We ran r2SCAN, Reuss's bound at 300 K on YNi5B2 in Immm and found that its bulk modulus (Reuss bound) at 300 K calculated with r²SCAN is 185.0 GPa. When Y3TaO7 in C2221 is calculated with r2SCAN, Reuss's bound at 300 K, the bulk modulus (Reuss bound) at 300 K calculated with r²SCAN is 140.5 GPa. When Hf2TaSi2 in P4/mbm is calculated with r2SCAN, Reuss's bound at 300 K, the bulk modulus (Reuss bound) at 300 K calculated with r²SCAN is 169.1 GPa. We ran r2SCAN+rVV10, Reuss's bound at 300 K on Li2BeF4 in Fd-3m and found that its bulk modulus (Reuss bound) at 300 K calculated with r²SCAN is 79.8 GPa. When Ca3YZn4 in Amm2 is calculated with r2SCAN, Reuss's bound at 300 K, the bulk modulus (Reuss bound) at 300 K calculated with r²SCAN is 36.5 GPa. We ran r2SCAN, Reuss's bound at 300 K on bcc Fe in Im-3m and found that its bulk modulus (Reuss bound) at 300 K calculated with r²SCAN is 167.8 GPa. Measurements on it find a bulk modulus of 160 GPa (approximate). We ran r2SCAN, Reuss's bound at 300 K on Sr2VO4 in I4/mmm and found that its bulk modulus (Reuss bound) at 300 K calculated with r²SCAN is 132.5 GPa.